r²SCAN gives ScGeO (P4/nmm) a shear modulus G of 51 GPa and a Young's modulus of 132 GPa.

r²SCAN predicts that a neutral Hf vacancy in ZnHfN2 (Pna21) has a change in net magnetic moment per vacancy of 2 Bohr magnetons.

HSE06 predicts that Ca8Cu3In4N5 (Immm, #71) has a theoretical band gap Eg of 0.00 eV.

r²SCAN gives the α-FeSi2/3C-SiC(001) metal-semiconductor junction an interfacial energy of 2.18 J m⁻².

r2SCAN+U+rVV10 predicts that Mo3SeBr7 (P3m1, #156) has an effective valence band density of states (300 K) of 3.4e+20 cm^-3, a separation of the two highest valence bands in the VBM spin channel of 0.18 eV and an energy offset to the valence-band maximum of the other spin channel of 0.66 eV.

r2SCAN+rVV10 predicts that SrGaBrCl2 (P2_1/m, #11) has a volume of 32.5 Å³ per atom.

r2SCAN + SOC gives holes in B-tantalum(V) oxide (C2/c, #15) a 900 K Seebeck coefficient when doped to 1e+18 carriers per cubic centimeter of 817 μV K⁻¹, a 900 K Seebeck coefficient when doped to 1e+19 carriers per cubic centimeter of 619 μV K⁻¹, a 900 K Seebeck coefficient when doped to 1e+20 carriers per cubic centimeter of 421 μV K⁻¹ and a 900 K Seebeck coefficient when doped to 1e+21 carriers per cubic centimeter of 227 μV K⁻¹.

r2SCAN+rVV10 gives monolayer TiS3 on Nb2CS2 an unrelaxed interfacial cleavage energy of 0.307 J m⁻², an interlayer distance of 3.41 Å, a contact work function of 5.78 eV and a vacuum level change (sheet-covered minus bare surface) of -0.218 eV.